Rh9Cr2V (P-3m1) by r2SCAN → cell volume per atom 13.5 Å^3/atom
VK2Br4 (Cmmm) by r2SCAN+U+rVV10 → hole effective mass along [001] 3.8 mₑ, b-axis hole effective mass 7.3 mₑ, a-axis hole effective mass 12 mₑ
IrLiNa2O4 (P2/m) by r2SCAN → Ir-projected spin moment magnitude from a calculation with spin-orbit coupling 0.73 Bohr magnetons
Ti4HfTe8 (C2) by r2SCAN+rVV10 → DOS at EF with SOC 0.48 per eV per atom
Pd3In (Pm-3m) by r2SCAN → mean vibrational wavenumber of the Pd sublattice 127 cm⁻¹, mean vibrational wavenumber of the In sublattice 123 cm⁻¹
Sn2Cu2Sr (C2/m) by r2SCAN → Vzz(Sr) -3.36 ×10²¹ V/m², ηQ(Sr) 0.84, magnitude of the Sr quadrupole coupling constant 24.8 MHz, max. NQR freq. (Sr) 3.89 MHz, Vzz(Cu) 2.61 ×10²¹ V/m², ηQ(Cu) 0.40
Sc3CS2 (C2/m) by r2SCAN → avg. Bader vol. (Sc) 10.1 Å³, avg. Bader vol. (C) 18.7 Å³, avg. Bader vol. (S) 23.7 Å³
AgLaBaS3 (Pnma) by r2SCAN+rVV10 → mean vibrational wavenumber of the Ag sublattice 91 cm⁻¹, mean vibrational wavenumber of the Ba sublattice 81 cm⁻¹, mean vibrational wavenumber of the La sublattice 114 cm⁻¹, mean vibrational wavenumber of the S sublattice 212 cm⁻¹